{"formula": "orthorhombic La3Ni4P4", "sg": "Immm, orthorhombic", "xc": "DFT-r2SCAN", "absorption of a small sphere in water (400 to 700 nm) [μm²/μm³]": 16, "absorption of a small sphere in water (700 to 1350 nm) [μm²/μm³]": 6.3}
{"formula": "alpha-dinickel orthosilicate", "case": "at 300 K", "xc": "r2SCAN+U", "lattice thermal conductivity (a) [W/(m K)]": 8.7, "lattice thermal conductivity (b) [W/(m K)]": 13, "lattice thermal conductivity (c) [W/(m K)]": 16}
{"formula": "trigonal Hg3ZrSe2Br6", "sg": "P-3m1, trigonal", "xc": "r2SCAN+rVV10", "mean Bader basin volume (Hg) [Å³]": 24.5, "mean Bader basin volume (Zr) [Å³]": 12.7, "mean Bader basin volume (Se) [Å³]": 31.4, "mean Bader basin volume (Br) [Å³]": 37.5}
{"formula": "CoRh3Ga2", "sg": "P4/mmm", "xc": "DFT-r2SCAN", "plasma frequency [eV]": 4.41, "rms Fermi velocity [×10⁵ m/s]": 4.35, "lowest plasma frequency [eV]": 3.91, "highest plasma frequency [eV]": 4.64}
{"formula": "trigonal BaMn(SO4)2", "sg": "P321, trigonal", "xc": "r2SCAN+U", "electron mass (in the ab plane) [m_e]": 2.1, "electron mass (along c) [m_e]": 1.9}
{"formula": "rhombohedral hafnium tin carbide (Hf2SnC)", "sg": "R3m, rhombohedral", "xc": "DFT-r2SCAN", "colour CIELAB (L*)": 73, "colour CIELAB (a*)": 3, "colour CIELAB (b*)": -4, "colour CIELAB (C*)": 5}
{"formula": "monoclinic Mg2PSe", "sg": "Cm, monoclinic", "xc": "r2SCAN shifted to the HSE06 gap", "refractive index at long wavelengths": 2.35, "electronic permittivity": 5.51, "refractive index at 589 nm": 2.52, "birefringence at long wavelengths": 0.211, "birefringence at 589 nm": 0.239, "onset of direct absorption at 1 per μm [eV]": 2.55}
{"formula": "tetragonal WMo2O6", "sg": "P42/mnm, tetragonal", "xc": "r2SCAN+U", "percent change of axes for 1 percent of volume (a)": 0.38, "percent change of axes for 1 percent of volume (c)": 0.25}
{"formula": "MgCdZn2Te4", "sg": "I-42m", "case": "Cd on Zn's site, in the growth that favours it most", "xc": "r2SCAN+rVV10 with HSE06 band edges", "formation energy with Fermi level at valence band top (charge 0) [eV]": -0.03}
{"formula": "rhombohedral SrPd4Ga2Al", "sg": "R-3m, rhombohedral", "xc": "DFT-r2SCAN", "permittivity at 633 nm (ε1)": -9.6, "permittivity at 633 nm (ε2)": 9.7}
{"formula": "Na3ThPu2Se6", "sg": "C2/m", "xc": "r2SCAN+rVV10", "plasma frequency [eV]": 0.55, "rms Fermi velocity [×10⁵ m/s]": 0.62, "resistivity times mean free path [×10⁻¹⁶ Ω m²]": 115, "lowest plasma frequency [eV]": 0.28, "highest plasma frequency [eV]": 0.73, "resistivity times mean free path along best axis [×10⁻¹⁶ Ω m²]": 64.7}
{"formula": "monoclinic LaY9Si8", "sg": "P21, monoclinic", "xc": "DFT-r2SCAN", "electrons per atom (filled shells, La 5d)": 2.3, "band centre from the Fermi level (filled shells, La 5d) [eV]": -2.07, "electrons per atom (filled shells, La 4f)": 0.1, "band centre from the Fermi level (filled shells, La 4f) [eV]": -1.62, "electrons per atom (filled shells, Y 4d)": 2.1, "band centre from the Fermi level (filled shells, Y 4d) [eV]": -2.11}
{"formula": "tetragonal CsSrAs", "sg": "P4/nmm, tetragonal", "xc": "DFT (LDA)", "lowest optical phonon at the zone centre (negative if imaginary) [cm⁻¹]": 36.09}
{"formula": "amorphous Ge22Se53Te25", "xc": "r2SCAN+rVV10", "remark": "a learned potential made the glass; its conductivities tend to be high", "Cahill-Pohl minimum thermal conductivity at 300 K [W/(m K)]": 0.24, "Cahill-Pohl minimum thermal conductivity at high temperature [W/(m K)]": 0.24, "longitudinal speed of sound [km/s]": 2.12, "transverse speed of sound [km/s]": 1.16}
{"formula": "rhombohedral Lu2Zn17", "sg": "R-3m, rhombohedral", "xc": "DFT-r2SCAN", "mean Bader basin volume (Lu) [Å³]": 16.0, "mean Bader basin volume (Zn) [Å³]": 15.1}
{"formula": "antifluorite dipotassium monoxide", "sg": "Fm-3m, cubic", "case": "(2 1 1) surface plane", "xc": "r2SCAN+rVV10", "surface energy [J/m2]": 0.50}